DFT results

Formula	Space group	Theory	Result
AuAgK2O4	#38	r²SCAN	number of electrons in occupied 3p states per K atom 6.0; occupied K 3p band center relative to the valence band maximum -12.31 eV; number of electrons in occupied 4d states per Ag atom 9.0; occupied Ag 4d band center relative to the valence band maximum -4.54 eV; number of electrons in occupied 5d states per Au atom 8.8; occupied Au 5d band center relative to the valence band maximum -3.87 eV
Zn8AgMg3	#160	r²SCAN	shear modulus 44.5 GPa; E 113 GPa; Poisson's coefficient ν 0.27; density ρ 6.20 g cm⁻³; bulk modulus B 81.3 GPa; universal anisotropy index (5G_V/G_R + K_V/K_R − 6) 0.50